Au2 Pd2 V1 [#139]; r2SCAN; elastic stiffness C11: 259 GPa; elastic stiffness C12: 90.3 GPa; elastic stiffness C13: 137 GPa; elastic stiffness C33: 203 GPa; elastic stiffness C44: 47.1 GPa; elastic stiffness C66: 21.9 GPa